DFT results

Al1 Cu1 Zr1 (space group No. 74) was studied in r²SCAN, where its total spin moment equals 1.05 μB per formula unit.
Within r²SCAN, Al1 In2 N2 (space group No. 131) is found to have a total spin moment of 0.00 μB per formula unit.
Within r²SCAN, γ-Ag10Te4Br3 is found to have a total spin moment of 0.00 μB per formula unit.
Within LDA, MnAu5 (space group Cmmm) (remark: other calculations of this phase find no net moment) is found to have a total spin moment of 4.27 μB per formula unit.
Within HSE06, Ge1 Mn2 O6 (space group No. 136) is found to have a total spin moment of 0.00 μB per formula unit.
L12 CrPd3 was studied in WC (remark: not the ground state), where its total spin moment equals 2.74 μB per formula unit.
In32Sn7TeS32 (space group R3) was studied in HSEsol, where its total spin moment equals 0.00 μB per formula unit.
Within r²SCAN, In2 O12 W3 (space group No. 230) is found to have a total spin moment of 0.00 μB per formula unit.
Ta2WCo12 (space group I4/m) was studied in r²SCAN (remark: another spin order may be lower), where its total spin moment equals 16.35 μB per formula unit.
O4 Rb1 Sr1 Ta1 (space group No. 129) was studied in r²SCAN, where its total spin moment equals 0.00 μB per formula unit.
Ge2 Hg1 Sb4 Zn1 (space group No. 82) was studied in r2SCAN+rVV10, where its total spin moment equals 0.00 μB per formula unit.
Cs2CdO2 (space group I4/mmm) was studied in r²SCAN, where its total spin moment equals 0.00 μB per formula unit.
Within GGA-PBEsol, double perovskite Ba2CaOsO6 is found to have a total spin moment of 0.00 μB per formula unit.
Li3 O12 V4 Y1 (space group No. 1) was studied in r²SCAN (remark: another spin order may be lower), where its total spin moment equals 2.0 μB per formula unit.
Ir1 Sr3 (space group No. 62) was studied in rev-vdW-DF2, where its total spin moment equals 0.00 μB per formula unit.
Within r²SCAN, VCoPt2 (space group P4/mmm) is found to have a total spin moment of 0.1 μB per formula unit.
Ag2 I6 Mn1 (space group No. 225) was studied in HSE06 (remark: another spin order may be lower), where its total spin moment equals 3.08 μB per formula unit.
Within GGA-PBE, O3 Rb2 Sn2 (space group No. 12) is found to have a total spin moment of 0.00 μB per formula unit.
Al4Co4Ni4Cu3Ag (space group Immm) was studied in GGA-PBEsol (remark: another spin order may be lower), where its total spin moment equals 3.13 μB per formula unit.
Within r²SCAN, Ac1 Ca1 Ni4 (space group No. 186) is found to have a total spin moment of 0.00 μB per formula unit.
Within r²SCAN, H6 Na2 Pd1 (space group No. 225) is found to have a total spin moment of 0.00 μB per formula unit.
Within GGA-PBEsol, CsTaB2O6 (space group Amm2) is found to have a total spin moment of 0.00 μB per formula unit.
α-Pb3V2O8 (space group No. 5) was studied in r²SCAN, where its total spin moment equals 0.00 μB per formula unit.
Within r2SCAN+U, Cd2 Cl5 Fe1 O1 (space group No. 10) is found to have a total spin moment of 0.00 μB per formula unit.